DFT results

RhOF (P21) was studied in r2SCAN, where its electron mass (along c) equals 1.4 m_e, its electron mass (along b) equals 2.5 m_e and its electron mass (normal to the bc plane) equals 6.2 m_e. Mobile electrons in CaCu₂O₄ (I4₁/a) was studied in r2SCAN with spin–orbit coupling (remark: The undoped crystal's own electrons and holes change the coefficient by 10 μV/K or more up to 10¹⁹ per cm³ at 900 K, and the second set's often at heavier doping and lower temperature too. Those values hang on the gap, and on giving electrons and holes the same relaxation time. r2SCAN usually makes a gap too narrow), where its highest power factor over relaxation time (300 K) equals 7.3 ×10¹⁰ W/(m K² s), its highest power factor over relaxation time (600 K) equals 16 ×10¹⁰ W/(m K² s) and its highest power factor over relaxation time (900 K) equals 21 ×10¹⁰ W/(m K² s).